Computed values

According to r2SCAN+U+rVV10 shifted to the HSE06 gap, the gadolinium manganese chloride GdMnCl$_{6}$ (C2, #5) has a computed absorption edge offset above E$_{g}$ of 0.18 eV, a direct absorption onset at α = 10 μm⁻¹ of 2.66 eV, a direct absorption coefficient at 589 nm of 0.00 per μm and an ideal PCE at 0.5 μm absorber thickness (direct transitions only) of 18.0 %.